Simulation summary

copper(II) metaarsenite [P4<sub>2</sub>/mbc] by HSEsol → local spin moment on Cu 0.75 Bohr magnetons
Y-124 (Y124) by PBE0 → local spin moment on Cu 0.68 Bohr magnetons